Calculated properties

[r2SCAN] Sm3(BO3)S3 (#2): κ_ph,a (300 K, r2SCAN BTE) = 3.70 W m-1 K-1, component of the lattice thermal conductivity tensor along b at 300 K (DFT-r2SCAN, BTE) = 2.79 W m-1 K-1, lattice thermal conductivity κ_L in the c direction at 300 K from the phonon BTE with the r2SCAN functional = 3.15 W m-1 K-1, cutoff MFP giving half of the total lattice thermal conductivity at 300 K by the BTE with the r2SCAN meta-GGA = 44.6 nm, isotropic average of the lattice thermal conductivity tensor at 300 K without isotopic disorder (phonon Boltzmann equation, r2SCAN meta-GGA) = 3.25 W m-1 K-1, 4ph scattering rate Γ_4ph normalised by the total rate for heat-carrying modes at 300 K (BTE with r2SCAN force constants) = 8.0 %
[r2SCAN] CsHgSbTe3 (#31): κ_ph,a (300 K, r2SCAN BTE) = 0.24 W m-1 K-1, component of the lattice thermal conductivity tensor along b at 300 K (DFT-r2SCAN, BTE) = 0.23 W m-1 K-1, lattice thermal conductivity κ_L in the c direction at 300 K from the phonon BTE with the r2SCAN functional = 0.27 W m-1 K-1, cutoff MFP giving half of the total lattice thermal conductivity at 300 K by the BTE with the r2SCAN meta-GGA = 20.2 nm, isotropic average of the lattice thermal conductivity tensor at 300 K without isotopic disorder (phonon Boltzmann equation, r2SCAN meta-GGA) = 0.25 W m-1 K-1, 4ph scattering rate Γ_4ph normalised by the total rate for heat-carrying modes at 300 K (BTE with r2SCAN force constants) = 16.0 %
[r2SCAN] chalcopyrite LiAlTe2: κ_ph,a (300 K, r2SCAN BTE) = 6.39 W m-1 K-1, component of the lattice thermal conductivity tensor along b at 300 K (DFT-r2SCAN, BTE) = 6.39 W m-1 K-1, lattice thermal conductivity κ_L in the c direction at 300 K from the phonon BTE with the r2SCAN functional = 8.63 W m-1 K-1, cutoff MFP giving half of the total lattice thermal conductivity at 300 K by the BTE with the r2SCAN meta-GGA = 112.6 nm, isotropic average of the lattice thermal conductivity tensor at 300 K without isotopic disorder (phonon Boltzmann equation, r2SCAN meta-GGA) = 7.45 W m-1 K-1, 4ph scattering rate Γ_4ph normalised by the total rate for heat-carrying modes at 300 K (BTE with r2SCAN force constants) = 14.3 %
[r2SCAN+D4] AlGeSe3 (#162): κ_ph,a (300 K, r2SCAN BTE) = 8.93 W m-1 K-1, component of the lattice thermal conductivity tensor along b at 300 K (DFT-r2SCAN, BTE) = 8.93 W m-1 K-1, lattice thermal conductivity κ_L in the c direction at 300 K from the phonon BTE with the r2SCAN functional = 1.28 W m-1 K-1, 4ph scattering rate Γ_4ph normalised by the total rate for heat-carrying modes at 300 K (BTE with r2SCAN force constants) = 4.0 %, cutoff MFP giving half of the total lattice thermal conductivity at 300 K by the BTE with the r2SCAN meta-GGA = 70.7 nm, isotropic average of the lattice thermal conductivity tensor at 300 K without isotopic disorder (phonon Boltzmann equation, r2SCAN meta-GGA) = 6.47 W m-1 K-1
[r2SCAN+D4] SiS (#36): κ_ph,a (300 K, r2SCAN BTE) = 16.34 W m-1 K-1, component of the lattice thermal conductivity tensor along b at 300 K (DFT-r2SCAN, BTE) = 0.98 W m-1 K-1, lattice thermal conductivity κ_L in the c direction at 300 K from the phonon BTE with the r2SCAN functional = 13.98 W m-1 K-1, 4ph scattering rate Γ_4ph normalised by the total rate for heat-carrying modes at 300 K (BTE with r2SCAN force constants) = 23.0 %, cutoff MFP giving half of the total lattice thermal conductivity at 300 K by the BTE with the r2SCAN meta-GGA = 18.2 nm, isotropic average of the lattice thermal conductivity tensor at 300 K without isotopic disorder (phonon Boltzmann equation, r2SCAN meta-GGA) = 10.56 W m-1 K-1
[r2SCAN+rVV10] V2O5 (#62): κ_ph,a (300 K, r2SCAN BTE) = 2.80 W m-1 K-1, component of the lattice thermal conductivity tensor along b at 300 K (DFT-r2SCAN, BTE) = 7.43 W m-1 K-1, lattice thermal conductivity κ_L in the c direction at 300 K from the phonon BTE with the r2SCAN functional = 1.62 W m-1 K-1, cutoff MFP giving half of the total lattice thermal conductivity at 300 K by the BTE with the r2SCAN meta-GGA = 9.1 nm, isotropic average of the lattice thermal conductivity tensor at 300 K without isotopic disorder (phonon Boltzmann equation, r2SCAN meta-GGA) = 3.96 W m-1 K-1, 4ph scattering rate Γ_4ph normalised by the total rate for heat-carrying modes at 300 K (BTE with r2SCAN force constants) = 18.4 %; vs observed: V2O5 (Pmmn): thermal conductivity 4.4 W/(m K) (298 K)
[r2SCAN+rVV10] ordered CdTe0.8S0.2 (#160): κ_ph,a (300 K, r2SCAN BTE) = 3.27 W m-1 K-1, component of the lattice thermal conductivity tensor along b at 300 K (DFT-r2SCAN, BTE) = 3.27 W m-1 K-1, lattice thermal conductivity κ_L in the c direction at 300 K from the phonon BTE with the r2SCAN functional = 2.62 W m-1 K-1, cutoff MFP giving half of the total lattice thermal conductivity at 300 K by the BTE with the r2SCAN meta-GGA = 101.0 nm, isotropic average of the lattice thermal conductivity tensor at 300 K without isotopic disorder (phonon Boltzmann equation, r2SCAN meta-GGA) = 3.08 W m-1 K-1, 4ph scattering rate Γ_4ph normalised by the total rate for heat-carrying modes at 300 K (BTE with r2SCAN force constants) = 34.0 %
[r2SCAN+rVV10] Bi2Te3 (#166): κ_ph,a (300 K, r2SCAN BTE) = 2.21 W m-1 K-1, component of the lattice thermal conductivity tensor along b at 300 K (DFT-r2SCAN, BTE) = 2.21 W m-1 K-1, lattice thermal conductivity κ_L in the c direction at 300 K from the phonon BTE with the r2SCAN functional = 0.75 W m-1 K-1, cutoff MFP giving half of the total lattice thermal conductivity at 300 K by the BTE with the r2SCAN meta-GGA = 24.0 nm, isotropic average of the lattice thermal conductivity tensor at 300 K without isotopic disorder (phonon Boltzmann equation, r2SCAN meta-GGA) = 1.73 W m-1 K-1, 4ph scattering rate Γ_4ph normalised by the total rate for heat-carrying modes at 300 K (BTE with r2SCAN force constants) = 8.9 %; vs observed: thermal conductivity 1.5 W/(m K) (in the basal plane, 300 K, lattice part), thermal conductivity 0.7 W/(m K) (along c, 300 K, lattice part)
[r2SCAN+rVV10] La3CuSiSe7 (#173): κ_ph,a (300 K, r2SCAN BTE) = 1.73 W m-1 K-1, component of the lattice thermal conductivity tensor along b at 300 K (DFT-r2SCAN, BTE) = 1.73 W m-1 K-1, lattice thermal conductivity κ_L in the c direction at 300 K from the phonon BTE with the r2SCAN functional = 2.18 W m-1 K-1, cutoff MFP giving half of the total lattice thermal conductivity at 300 K by the BTE with the r2SCAN meta-GGA = 36.9 nm, isotropic average of the lattice thermal conductivity tensor at 300 K without isotopic disorder (phonon Boltzmann equation, r2SCAN meta-GGA) = 1.91 W m-1 K-1, 4ph scattering rate Γ_4ph normalised by the total rate for heat-carrying modes at 300 K (BTE with r2SCAN force constants) = 4.8 %
[r2SCAN+rVV10] BaIn2Te4 (#66): κ_ph,a (300 K, r2SCAN BTE) = 2.01 W m-1 K-1, component of the lattice thermal conductivity tensor along b at 300 K (DFT-r2SCAN, BTE) = 1.23 W m-1 K-1, lattice thermal conductivity κ_L in the c direction at 300 K from the phonon BTE with the r2SCAN functional = 1.15 W m-1 K-1, cutoff MFP giving half of the total lattice thermal conductivity at 300 K by the BTE with the r2SCAN meta-GGA = 29.8 nm, isotropic average of the lattice thermal conductivity tensor at 300 K without isotopic disorder (phonon Boltzmann equation, r2SCAN meta-GGA) = 1.47 W m-1 K-1, 4ph scattering rate Γ_4ph normalised by the total rate for heat-carrying modes at 300 K (BTE with r2SCAN force constants) = 9.2 %
[r2SCAN] FePS (#14): κ_ph,a (300 K, r2SCAN BTE) = 61.86 W m-1 K-1, component of the lattice thermal conductivity tensor along b at 300 K (DFT-r2SCAN, BTE) = 64.25 W m-1 K-1, lattice thermal conductivity κ_L in the c direction at 300 K from the phonon BTE with the r2SCAN functional = 65.76 W m-1 K-1, cutoff MFP giving half of the total lattice thermal conductivity at 300 K by the BTE with the r2SCAN meta-GGA = 76.7 nm, isotropic average of the lattice thermal conductivity tensor at 300 K without isotopic disorder (phonon Boltzmann equation, r2SCAN meta-GGA) = 67.57 W m-1 K-1, 4ph scattering rate Γ_4ph normalised by the total rate for heat-carrying modes at 300 K (BTE with r2SCAN force constants) = 4.7 %
[r2SCAN+rVV10] TlBS2 (#166): κ_ph,a (300 K, r2SCAN BTE) = 1.36 W m-1 K-1, component of the lattice thermal conductivity tensor along b at 300 K (DFT-r2SCAN, BTE) = 1.36 W m-1 K-1, lattice thermal conductivity κ_L in the c direction at 300 K from the phonon BTE with the r2SCAN functional = 0.46 W m-1 K-1, cutoff MFP giving half of the total lattice thermal conductivity at 300 K by the BTE with the r2SCAN meta-GGA = 5.8 nm, isotropic average of the lattice thermal conductivity tensor at 300 K without isotopic disorder (phonon Boltzmann equation, r2SCAN meta-GGA) = 1.08 W m-1 K-1, 4ph scattering rate Γ_4ph normalised by the total rate for heat-carrying modes at 300 K (BTE with r2SCAN force constants) = 17.0 %